Calculated properties

Crystal	Symmetry	Method	Result
LuCoAl	Amm2	r²SCAN	unit cell volume 401.0 Å³; number of formula units Z 8; volume per atom 16.71 Å³
F5KPd	C2/c	r²SCAN	cell volume V (28 atoms) 495.0 Å³
Au2OSe4Zr	P2_1/m	r2SCAN+rVV10	unit cell volume 670.1 Å³; number of atoms in the cell 32
CaO6PbTi2	P4mm	LDA	cell volume 116.1 Å³; number of formula units Z 1
CF11NS3Sb2	P-1	r2SCAN+rVV10	volume of the unit cell (Z = 2) 578.9 Å³
AsB5N4Zr8	R-3m	r²SCAN	conventional cell volume (hexagonal axes) 1344 Å³; number of atoms in the cell 108
In2Rh	Fddd	r²SCAN	unit cell volume 949.9 Å³; number of atoms in the cell 48
Pt2CuAl	P4/mmm	MACE-MPA-0 (machine-learned potential)	unit cell volume 56.36 Å³; number of formula units Z 1
naphthalene (C10H8)	-	r2SCAN+D3(BJ)	unit cell volume 329.8 Å³; number of formula units Z 2
CaCuO2	Pnma	r2SCAN+U	cell volume 183.4 Å³; number of atoms in the cell 16
chalcopyrite lithium selenoindate	-	MACE-MPA-0 (machine-learned potential)	unit cell volume 430.9 Å³; number of formula units Z 4; volume per atom 26.93 Å³
ordered Sc0.5Ga0.5N	P4/nmm	r²SCAN	cell volume V (8 atoms) 84.41 Å³
Co5Fe7NiPt	Amm2	MACE-MPA-0 (machine-learned potential)	volume of the unit cell (Z = 2) 339.2 Å³
Cu3Ru2	R-3m	GGA-PBEsol	conventional cell volume (hexagonal axes) 187.0 Å³; number of atoms in the cell 15
CoRu3	C2/m	r²SCAN	volume of the unit cell (Z = 2) 102.1 Å³
GeMoSiTaTi2	Pm	r²SCAN	unit cell volume 186.0 Å³; number of atoms in the cell 12
HfLaNO2	Pmma	GGA-PBEsol	unit cell volume (10 atoms) 138.1 Å³
BaLaSc2O6	Fm-3m	LDA	unit cell volume (40 atoms) 527.4 Å³
AgCaCdLa	P4mm	GGA-PBEsol	unit cell volume (Z = 1) 106.0 Å³; volume per atom 26.49 Å³
zirconium(IV) selenide	Fm-3m	r2SCAN+D3(BJ)	unit cell volume 281.2 Å³; number of formula units Z 4
Mo2NbSe4	C2/m	GGA-PBE	cell volume V 271.2 Å³; number of formula units Z 2; volume per atom 19.37 Å³
NiMn(CN)2	R-3m	r²SCAN	cell volume (hexagonal axes, 18 atoms) 215.1 Å³; volume per atom 11.95 Å³
CrRh	Pm-3m	r²SCAN	unit cell volume 27.61 Å³; number of atoms in the cell 2; volume per atom 13.81 Å³
CuIrN4	Cmmm	r2SCAN+rVV10	cell volume 120.8 Å³; number of formula units Z 2; volume per atom 10.07 Å³
N5Ti4	C2/m	GGA-PBE	unit cell volume 188.1 Å³; number of formula units Z 2
NbSn3	Imm2	r²SCAN	cell volume V (8 atoms) 187.4 Å³; volume per atom 23.42 Å³
ordered In0.5Ga0.5As	Pmc2_1	PET-OMat-S+D3(BJ) (machine-learned potential)	conventional cell volume (8 atoms) 205.2 Å³; volume per atom 25.65 Å³
Li2Mg2O3	R-3m	r²SCAN	cell volume (hexagonal axes, Z = 6) 362.0 Å³; volume per atom 8.620 Å³
Pt7NiGe3Si5	Pm	GGA-PBEsol	unit cell volume 240.5 Å³; number of atoms in the cell 16
Fe3Ti	Fm-3m	r²SCAN	conventional cell volume (16 atoms) 198.9 Å³
Ti3GeO7	P21/m	r²SCAN	conventional cell volume 258.9 Å³; number of formula units Z 2; volume per atom 11.77 Å³
scandium orthoborate	P-1	r²SCAN	unit cell volume 93.70 Å³; number of formula units Z 2; volume per atom 9.370 Å³